formula; space group; system; method; result
ferrosoferric oxide; Imma; O 1s level, reference: IrO2, in space group 136; DFT-r2SCAN; "binding energy relative to the Fermi level 529.83 eV; core-level binding energy shift -0.17 eV; initial-state contribution to the core-level shift -0.27 eV; final-state contribution to the core-level shift 0.10 eV"
δ-Ni₂Al₃; P3̄m1; Ni 2p3/2 level; DFT-HSE06; binding energy relative to the Fermi level 850.99 eV
ScPtZn; Cmcm; Zn 2p level, reference: zinc, in space group 194; DFT-r2SCAN; "binding energy relative to the Fermi level 1021.38 eV; core-level binding energy shift -0.42 eV; initial-state contribution to the core-level shift -0.40 eV; final-state contribution to the core-level shift -0.02 eV"
α-yttrium dicarbide; -; Y 3d level, reference: yttrium, in space group 194; DFT-r2SCAN; "binding energy relative to the Fermi level 156.43 eV; core-level binding energy shift 0.63 eV; initial-state contribution to the core-level shift 0.12 eV; final-state contribution to the core-level shift 0.51 eV"
full-Heusler Co₂FeAl; -; Fe 2p level, reference: LaFePO, in space group 129; DFT-r2SCAN; "binding energy relative to the Fermi level 707.97 eV; core-level binding energy shift 1.17 eV; initial-state contribution to the core-level shift 0.69 eV; final-state contribution to the core-level shift 0.48 eV"
TaRu₇; P6̄m2; Ta 4f level, reference: tantalum, in space group 229; DFT-r2SCAN; "binding energy relative to the Fermi level 22.19 eV; core-level binding energy shift 0.59 eV; initial-state contribution to the core-level shift 0.43 eV; final-state contribution to the core-level shift 0.16 eV"
Zr₂Fe; I4/mcm; Fe 2p3/2 level; DFT-HSE06; binding energy relative to the Fermi level 705.40 eV
Ga; Cmce; Ga 2p3/2 core level; DFT-HSE06; binding energy relative to the Fermi level 1113.71 eV
Ca₃Co₇B₂; R3̄m; B 1s level, reference: ZrB2, in space group 191; DFT-r2SCAN; "binding energy relative to the Fermi level 187.08 eV; core-level binding energy shift -0.82 eV; initial-state contribution to the core-level shift -0.43 eV; final-state contribution to the core-level shift -0.40 eV"
ScRu₄B₄; I4₁/acd; B 1s level, reference: ZrB2, in space group 191; DFT-r2SCAN; "binding energy relative to the Fermi level 187.53 eV; core-level binding energy shift -0.37 eV; initial-state contribution to the core-level shift -0.13 eV; final-state contribution to the core-level shift -0.24 eV"
W5Si3-type Cr₅Si₃; -; Cr 2p level, reference: chromium, in space group 229; DFT-r2SCAN; "binding energy relative to the Fermi level 573.78 eV; core-level binding energy shift -0.48 eV; initial-state contribution to the core-level shift -0.49 eV; final-state contribution to the core-level shift 0.00 eV"
Ni3Sn-type Ni₃In; -; Ni 2p level, reference: NiAl, in space group 221; DFT-r2SCAN; "binding energy relative to the Fermi level 851.93 eV; core-level binding energy shift -0.87 eV; initial-state contribution to the core-level shift -0.47 eV; final-state contribution to the core-level shift -0.40 eV"